Simulation summary

Crystal, Symmetry, Theory, Formation energy [eV atom⁻¹]
sodium indium bromide Na6InBr8, #225, r2SCAN+rVV10, -1.58